First-principles data

r²SCAN+D3(BJ)-ATM gives BiSr2Br (No. 166) a unit cell volume (hexagonal axes) of 446.2 Å³ and a number of formula units Z of 3.
DFT (LDA) predicts that Al7Ni (No. 139) has a unit cell volume (16 atoms) of 232.8 Å³.
DFT (LDA) predicts that AlCuSTe (No. 9) has a unit cell volume (Z = 4) of 349.0 Å³.
DFT (r2SCAN) predicts that Ga7InN8 (No. 8) has a unit cell volume of 380.8 Å³ and a number of formula units Z of 2.
DFT-PBE gives NbTaS5 (No. 63) a unit cell volume of 965.0 Å³ and a number of formula units Z of 4.
DFT-PBEsol gives Ni2Hf3Si3 (No. 63) a unit cell volume of 475.3 Å³ and a number of atoms in the cell of 32.
DFT-PBEsol gives CaAuMg2Ga (Fmm2) a unit cell volume (Z = 4) of 441.4 Å³ and a volume per atom of 22.07 Å³.
DFT-PBEsol predicts that CdMg2Se3 (No. 36) has a unit cell volume of 642.9 Å³ and a number of atoms in the cell of 24.
r²SCAN+rVV10 predicts that InBeF5 (No. 2) has a unit cell volume of 188.6 Å³, a number of atoms in the cell of 14 and a volume per atom of 13.47 Å³.
r²SCAN+rVV10 predicts that Co2CuP2N5 (No. 36) has a unit cell volume of 396.0 Å³ and a number of atoms in the cell of 40.
DFT (LDA) gives NiBaO3 (No. 185) a unit cell volume of 376.2 Å³ and a number of formula units Z of 6.
DFT (r2SCAN) gives LiLuC (F-43m) a unit cell volume of 168.8 Å³ and a number of formula units Z of 4.
SevenNet-0 (machine-learned potential) predicts that Na3PO4 (I-42m) has a unit cell volume of 224.6 Å³ and a number of formula units Z of 2.
SevenNet-0+D3(BJ) (machine-learned potential) gives Ag2CsI3 (No. 71) a unit cell volume (Z = 2) of 442.4 Å³.
DFT (r2SCAN) predicts that Ru4WTi3 (No. 123) has a unit cell volume of 115.7 Å³ and a number of formula units Z of 1.
DFT (r2SCAN) gives TiZrAs (No. 139) a unit cell volume of 212.3 Å³ and a number of atoms in the cell of 12.
r²SCAN+rVV10 gives Au2Mo3Ti3 (No. 155) a unit cell volume (hexagonal axes) of 382.0 Å³ and a number of formula units Z of 3.
DFT (r2SCAN) predicts that WTa (No. 227) has a unit cell volume (16 atoms) of 269.1 Å³.
rev-vdW-DF2 predicts that TlLu3C (No. 221) has a unit cell volume of 106.4 Å³ and a number of formula units Z of 1.
r²SCAN+U+rVV10 predicts that MnIn2VI6 (P21/c) has a unit cell volume (Z = 2) of 686.2 Å³.
PET-OMat-S (machine-learned potential) predicts that ZnGeN2 (No. 166) has a unit cell volume (hexagonal axes) of 118.2 Å³ and a number of formula units Z of 3.
MACE-MPA-0 (machine-learned potential) predicts that RuFe7 (No. 229) has a unit cell volume (Z = 2) of 196.0 Å³.
DFT-PBEsol gives CrN2 (P-6m2) a unit cell volume (Z = 1) of 22.96 Å³.
vdW-DF predicts that TaSi (P-6m2) has a unit cell volume of 33.28 Å³ and a number of atoms in the cell of 2.
DFT (r2SCAN) predicts that InAu3Sb2 (No. 63) has a unit cell volume of 559.2 Å³, a number of formula units Z of 4 and a volume per atom of 23.30 Å³.
DFT (r2SCAN) predicts that GaCo3Y4 (No. 25) has a unit cell volume of 173.1 Å³, a number of atoms in the cell of 8 and a volume per atom of 21.64 Å³.
rVV10 predicts that Ga6N5As (No. 155) has a unit cell volume (hexagonal axes) of 589.6 Å³, a number of atoms in the cell of 36 and a volume per atom of 16.38 Å³.
MACE-MPA-0 (machine-learned potential) gives Cs2AgInCl6 double perovskite (Fm-3m) a unit cell volume of 1224 Å³ and a number of formula units Z of 4.
PET-OMat-S+D3(BJ) (machine-learned potential) gives AlInP2 (No. 156) a unit cell volume of 91.04 Å³ and a number of formula units Z of 1.
DFT-PBE gives SnBaO3 (No. 87) a unit cell volume of 705.0 Å³ and a number of atoms in the cell of 40.
DFT (r2SCAN) predicts that Mo5Al (No. 65) has a unit cell volume of 185.5 Å³ and a number of formula units Z of 2.
DFT-PBE predicts that NbTi3O8 (No. 10) has a unit cell volume of 132.2 Å³ and a number of formula units Z of 1.